[DFT-PBEsol] YInGa2Al2N6 (space group C2): unit cell volume = 302.8 Å³, number of formula units Z = 2, volume per atom = 12.62 Å³
[SevenNet-l3i5 (machine-learned potential)] ordered Mg0.5Zn0.5Zr2 (space group P4/mmm): volume of the conventional unit cell = 130.9 Å³, number of atoms in the cell = 6